Ti2SrO5 in Cmcm, no. 63, oxygen self-interstitial
functional: the study of a defect in HSE06 (with r²SCAN's lattice and size correction)
defect acceptor charge transition level (CTL) relative to E_V from the HSE06 hybrid functional: 2.52 eV
depth of the deepest CTL from the closest band edge (HSE06 hybrid functional): 1.44 eV